Computed values

Compound; Space group; Method; Result
tetragonal zirconium nickel gallium antimonide (Zr2Ni2GaSb); I-42d, No. 122; DFT (r2SCAN); "unit cell volume (Z = 4) 432.1 Å³; volume per atom 18.00 Å³"
tetragonal intermetallic PdPtAl4; P4/mmm, No. 123; PET-OMAD-S (machine-learned potential); "unit-cell volume 102.3 Å³; number of formula units Z 1"
trigonal BeScCF; P-3m1, No. 164; DFT (r2SCAN); "cell volume V 87.12 Å³; number of atoms in the cell 8; volume per atom 10.89 Å³"
cubic ytterbium tin oxide (Yb3SnO); Pm-3m, No. 221; DFT-PBEsol; "volume of the conventional unit cell 101.1 Å³; number of atoms in the cell 5"
tetragonal intermetallic Mn5Fe2Ni3; P4/mmm, No. 123; MEAM (force field); "conventional cell volume 118.2 Å³; number of atoms in the cell 10"
rhombohedral intermetallic Au2CuSn; R3m, No. 160; TM; "volume of the conventional unit cell (hexagonal axes) 220.1 Å³; number of atoms in the cell 12; volume per atom 18.34 Å³"
tetragonal InGa3P2Bi2; P-4m2, No. 115; DFT-PBEsol; "unit cell volume 213.4 Å³; number of formula units Z 1"
Pd2As; Cmc21; PET-MAD-S 1.6 (machine-learned potential); volume of the conventional unit cell (24 atoms) 373.6 Å³
La13Rh4Sb9Te4; R3; DFT-PBEsol; volume of the conventional unit cell (hexagonal axes, Z = 3) 2740 Å³
Na2CO3; P63/mmc; hybrid DFT (HSE06); "volume of the conventional unit cell 148.1 Å³; number of formula units Z 2"
PbB2Se4; I422; r2SCAN+rVV10; "volume of the unit cell 306.1 Å³; number of formula units Z 2; volume per atom 21.86 Å³"
orthorhombic ThTeO4; Pca21, No. 29; r2SCAN+D4; "unit cell volume (Z = 4) 349.7 Å³; volume per atom 14.57 Å³"
orthorhombic tantalum telluride (TaTe2); Fmm2, No. 42; r2SCAN+D3(BJ); "unit-cell volume 330.4 Å³; number of formula units Z 4"
cubic Hg3Te2Cl2; I213, No. 199; mBEEF; unit cell volume (28 atoms) 910.8 Å³
tetragonal cesium potassium chloride (Cs2KCl); I-42d, No. 122; DFT-PBE; "unit-cell volume 1366 Å³; number of formula units Z 4"
Ti3GaGe2Sb2Te; P-4m2; DFT (r2SCAN); conventional cell volume (Z = 2) 344.2 Å³